Calculated properties

Ca₂GaAlO₅ (space group Ima2), conduction-band electrons
functional: HSE06+SOC
S at carrier concentration 1e+18 cm⁻³ and T = 900 K: -534 μV/K
S at carrier concentration 1e+19 cm⁻³ and T = 900 K: -338 μV/K
S at carrier concentration 1e+20 cm⁻³ and T = 900 K: -156 μV/K